Q: What does r2SCAN meta-GGA give for O6ScSr2Ta (No. 123)?
A: The unit cell volume (Z = 1) is 133.7 Å³.

Task: estimate the HSE06 hybrid DFT result for Pb5Ta4O15 (P-3m1).
Answer: volume of the conventional unit cell 325.0 Å³ and number of formula units Z 1